Simulation summary

Calculations on C12H12Br4O2 (space group C2/c) with r2SCAN+rVV10 yield an elastic constant C11 of 22.9 GPa, an elastic constant C12 of 14.3 GPa, an elastic constant C13 of 4.2 GPa, an elastic constant C22 of 22.8 GPa, an elastic constant C23 of 5.0 GPa and an elastic constant C33 of 21.2 GPa. Calculations on Ag2Sr6Zn (space group Fmmm) with r2SCAN yield an elastic constant C44 of 11.4 GPa, an elastic constant C55 of 15.9 GPa and an elastic constant C66 of 11.5 GPa.